First-principles data

According to r2SCAN, NbV3Mo6 [P-1] has an energy above the convex hull of 45 meV atom⁻¹, a cohesive energy per atom of 5.51 eV per atom, a total DOS at the Fermi energy of 0.59 per eV per atom, an unenhanced Sommerfeld coefficient γ of 13.9 mJ/(mol K²) and a ρ_calc of 9.03 g/cm³.

At the r2SCAN level, MgZnTi2O6 [R3] shows a heat capacity C_v at 50 K of 16 J/(mol K), a heat capacity C_v at 100 K of 62 J/(mol K), a heat capacity C_v at 200 K of 142 J/(mol K), a heat capacity C_v at 298 K of 186 J/(mol K), a heat capacity C_v at 600 K of 230 J/(mol K) and a heat capacity C_v at 1000 K of 242 J/(mol K).